DFT results

Formula	Symmetry	System	Theory	Sommerfeld constant [mJ/(mol K²)]
Al3Co4W	#139	on the lattice of WRu4Al3	PBEsol+DMFT	70.520
Ni5Ge	#65	-	PBEsol+DMFT	31.752
FeSc5(100) surface	#12	15.3 Å film	PBEsol+DMFT	22.572
Co4Ir	#87	-	PBEsol+DMFT	42.225